Crystal, Symmetry, Method, Result
CsCl-type NbRu, -, rVV10, unit cell volume 32.69 Å³; number of formula units Z 1
Sr3Mg2P4, C2/m, PBEsol, unit cell volume (18 atoms) 429.9 Å³; volume per atom 23.88 Å³
ZrTiCo2Cu2In2, P-4m2, HSE12s+SOC, unit cell volume 125.2 Å³; number of formula units Z 1
LaNiZn, P-62m, MS-B86bl, unit cell volume (9 atoms) 176.6 Å³; volume per atom 19.62 Å³
HfNbN2, P-6m2, PBE, unit cell volume (Z = 1) 44.82 Å³
Y2NBi, P4/nmm, r²SCAN, unit cell volume (8 atoms) 187.3 Å³; volume per atom 23.42 Å³
calcium wolframate (CaWO4), I41/amd, r²SCAN0, unit cell volume (Z = 4) 357.1 Å³
Ir2AgP2Cl, P4mm, r²SCAN, unit cell volume (6 atoms) 138.9 Å³
HfTi2Si3, C2, SevenNet-0 (machine-learned potential), unit cell volume 376.7 Å³; number of formula units Z 4; volume per atom 15.70 Å³
D023 titanium trialuminide, -, PET-OMat-S (machine-learned potential), unit cell volume (16 atoms) 252.9 Å³
BaAgS2, P4/mmm, r²SCAN-L, unit cell volume (4 atoms) 104.2 Å³
AuInGeS4, I-4, SevenNet-l3i5 (machine-learned potential), unit cell volume (Z = 2) 332.5 Å³; volume per atom 23.75 Å³